formula, theory, remark, result
cubic FeCo(110) on tetragonal Pa(110), r2SCAN+rVV10, -, separation work 3.91 J/m^2; d_min (film–substrate) 2.63 Å; work function of FeCo minus that of Pa 1.44 eV
cubic Cu3Au(110) on orthorhombic Ba3P4(100), r2SCAN+rVV10, this method failed a lab check: work of separation, separation work 1.65 J/m^2
orthorhombic YScO3(001) on monoclinic Gd3BiO3(100), r2SCAN+rVV10, -, separation work 1.99 J/m^2; d_min (film–substrate) 2.16 Å; interfacial dipole energy -0.31 eV
Mo-terminated tungsten carbide-type MoC(0001)/CuZn(110) interface, r2SCAN+rVV10, -, ideal work of separation (W_sep) 3.77 J/m^2; adhesion work (no more than twice the surface energy of the metal) 3.23 J/m^2; Young's contact angle 0 degrees; interfacial separation 2.20 Å
tetragonal TiAl3(112) on triclinic HfZrO4(001) [baddeleyite (001)], r2SCAN+rVV10, this method failed a lab check: work of separation, separation work 1.89 J/m^2
P-3m1 SrMg2Sb2(10-11) on Pbcn AlTaO4(010), r2SCAN+rVV10, -, separation work 0.998 J/m^2; d_min (film–substrate) 1.96 Å; interfacial dipole energy -0.0570 eV
HfO2(110) (Pca21) on cubic NbFeSb(110), r2SCAN+rVV10, -, separation work 1.71 J/m^2; d_min (film–substrate) 1.96 Å; interfacial dipole energy -0.98 eV
rhombohedral ZnPtF6(11-20) on rhombohedral LiNbO3(11-20), r2SCAN+rVV10, -, separation work 1.02 J/m^2; d_min (film–substrate) 1.81 Å; interfacial dipole energy 0.17 eV
hexagonal MoSe2(0001) on orthorhombic ScAlN2(100) [wurtzite (11-20)], r2SCAN+rVV10, -, separation work 0.555 J/m^2; d_min (film–substrate) 2.93 Å; interfacial dipole energy 0.835 eV
P63/mmc GaSe(0001) on P-4m2 InGaSb2(112) [zincblende (110)], r2SCAN+rVV10, -, separation work 0.188 J/m^2; d_min (film–substrate) 3.75 Å; interfacial dipole energy -0.0449 eV
Pca21 ZrO2(110) on C2/m SrBi2O4(100), r2SCAN+rVV10, -, separation work 0.77 J/m^2; d_min (film–substrate) 2.16 Å; interfacial dipole energy 1.29 eV
cubic Cs(111) on trigonal SrGeTeO6(11-22), r2SCAN+rVV10, this method failed a lab check: work of separation, separation work 1.60 J/m^2
P-3m1 Ge2Sb2Te5(0001) on I4/mmm Ba4As2O(001), r2SCAN+rVV10, -, separation work 0.50 J/m^2; d_min (film–substrate) 3.52 Å; interfacial dipole energy 1.44 eV
rhombohedral RbYS2(0001) on trigonal Pr2O3(0001), r2SCAN+rVV10, -, separation work 0.20 J/m^2; d_min (film–substrate) 3.47 Å; interfacial dipole energy -0.37 eV
hexagonal Y5Si3(10-10) on tetragonal Ba2Nb5O9(001), r2SCAN+rVV10, -, separation work 2.31 J/m^2; d_min (film–substrate) 2.29 Å; work function of Y5Si3 minus that of Ba2Nb5O9 -0.10 eV
orthorhombic NiB(010) on cubic CaTe(100), r2SCAN+rVV10, this method failed a lab check: work of separation, separation work 0.893 J/m^2
cubic ScS(100) on cubic NiAl(110), r2SCAN+rVV10, -, separation work 1.43 J/m^2; d_min (film–substrate) 2.21 Å; work function of ScS minus that of NiAl -2.18 eV
Au(001) on MgWO4(−111) (wolframite structure), r2SCAN+rVV10, this method failed a lab check: a work of adhesion's change between two substrates, ideal work of separation (W_sep) 0.55 J/m^2; adhesion work (no more than twice the surface energy of the metal) 0.55 J/m^2; Young's contact angle 127 degrees
C49-type ZrSi2(001)/Ga(010) interface, r2SCAN+rVV10, -, ideal work of separation (W_sep) 2.01 J/m^2; adhesion work (no more than twice the surface energy of the metal) 2.01 J/m^2; Young's contact angle 59 degrees; interfacial separation 1.69 Å
olivine-type BeAl2O4(100)/Pd(001) interface, r2SCAN+rVV10, this method failed a lab check: a work of adhesion's change between two substrates, ideal work of separation (W_sep) 1.75 J/m^2; adhesion work (no more than twice the surface energy of the metal) 1.75 J/m^2; Young's contact angle 99 degrees
hexagonal CdBr2(0001) [4H polytype] on trigonal InSiTe3(0001), r2SCAN+rVV10, -, separation work 0.227 J/m^2; d_min (film–substrate) 4.04 Å; interfacial dipole energy -0.0294 eV
hexagonal WB2(0001) on 4H SiC(0001)A, r2SCAN+rVV10, this method failed a lab check: work of separation, separation work 5.64 J/m^2
tetragonal ZrH2(101) on orthorhombic Cu3AsS4(110), r2SCAN+rVV10, this method failed a lab check: work of separation, separation work 1.67 J/m^2
cubic ScAl3(111) on hexagonal Si3N4(10-10), r2SCAN+rVV10, this method failed a lab check: work of separation, separation work 2.36 J/m^2
P-6m2 TaN(10-10) on Fm-3m ErAs(100), r2SCAN+rVV10, -, separation work 0.86 J/m^2; d_min (film–substrate) 2.55 Å; work function of TaN minus that of ErAs 1.40 eV
cubic BeTe(110) on rhombohedral Cr2O3(01-12), r2SCAN+rVV10, -, separation work 0.500 J/m^2; d_min (film–substrate) 1.48 Å; interfacial dipole energy 1.08 eV
Immm Na2PtO2(010) on P42/mnm SnO2(100), r2SCAN+rVV10, -, separation work 1.23 J/m^2; d_min (film–substrate) 2.15 Å; interfacial dipole energy -2.54 eV
cubic TaC(100) on tetragonal Hf2Si(001), r2SCAN+rVV10, -, separation work 4.13 J/m^2; d_min (film–substrate) 2.27 Å; work function of TaC minus that of Hf2Si -0.535 eV
hexagonal Co(0001) on cubic ZnS(111)A, r2SCAN+rVV10, this method failed a lab check: work of separation, separation work 1.66 J/m^2
P42/mnm MoO2(101) on P-4m2 CdZnTe2(100) [zincblende (110)], r2SCAN+rVV10, this method failed a lab check: work of separation, separation work 0.63 J/m^2
tetragonal YB4(001) on cubic Y2Ti2O7(100), r2SCAN+rVV10, this method failed a lab check: work of separation, separation work 2.40 J/m^2
C2/c Y2SiO5(11-1) on P42/mmc PtS(112), r2SCAN+rVV10, -, separation work 1.16 J/m^2; d_min (film–substrate) 2.02 Å; interfacial dipole energy -1.51 eV